{"compound": "CaMgSiCO6", "space_group": "R3", "method": "LDA", "unit cell volume (hexagonal axes) [Å³]": 334.1, "number of formula units Z": 3}
{"compound": "C16H16N2O4Zn", "space_group": "P2/c, no. 13", "method": "r2SCAN+rVV10", "unit cell volume (Z = 2) [Å³]": 795.6}
{"compound": "anatase-type tin dioxide", "method": "r²SCAN", "conventional cell volume (Z = 4) [Å³]": 163.0}
{"compound": "Tl4SnTe3", "space_group": "I4/mcm", "method": "r2SCAN+rVV10", "unit-cell volume (32 atoms) [Å³]": 1015}
{"compound": "CdZnO2", "space_group": "P1, no. 1", "method": "MACE-MPA-0 (machine-learned potential)", "volume of the conventional unit cell (8 atoms) [Å³]": 115.9}
{"compound": "PtCu2O4", "space_group": "I41/a", "method": "r²SCAN", "volume of the conventional unit cell (28 atoms) [Å³]": 300.7}
{"compound": "Ti7MnAl24", "space_group": "P4/mmm, no. 123", "method": "r²SCAN", "conventional cell volume [Å³]": 494.7, "number of atoms in the cell": 32, "volume per atom [Å³]": 15.46}
{"compound": "Sc6AsP4Bi", "space_group": "C2/m", "method": "MACE-MPA-0 (machine-learned potential)", "cell volume V (Z = 2) [Å³]": 490.1}
{"compound": "CsLi3Bi2", "space_group": "P6_3/mmc, no. 194", "method": "BEEF-vdW", "volume of the conventional unit cell [Å³]": 385.1, "number of formula units Z": 2}
{"compound": "HfTaSe", "space_group": "P4/nmm", "method": "r²SCAN", "unit cell volume (Z = 2) [Å³]": 123.4}
{"compound": "GaAl2AsP2", "space_group": "Imm2, no. 44", "method": "GFN1-xTB (tight binding)", "cell volume V [Å³]": 262.2, "number of formula units Z": 2, "volume per atom [Å³]": 21.85}
{"compound": "ReO3-type calcium hexafluorozirconate", "method": "r2SCAN+D3(BJ)+SOC", "unit cell volume (32 atoms) [Å³]": 617.6}
{"compound": "Tl2Ag2ZrS4", "space_group": "C222, no. 21", "method": "r2SCAN+rVV10", "volume of the conventional unit cell (Z = 2) [Å³]": 460.4}
{"compound": "Pt3SeS5", "space_group": "Cm", "method": "HSE06+D3", "unit cell volume (Z = 2) [Å³]": 341.7}
{"compound": "CrTi5ZrN7", "space_group": "R3m, no. 160", "method": "SevenNet-l3i5 (machine-learned potential)", "volume of the unit cell (hexagonal axes) [Å³]": 411.0, "number of atoms in the cell": 42, "volume per atom [Å³]": 9.785}
{"compound": "Fe4Ir3Ni", "space_group": "I4/mmm, no. 139", "method": "GGA-PBEsol", "remark": "not the ground state", "conventional cell volume [Å³]": 194.2, "number of formula units Z": 2}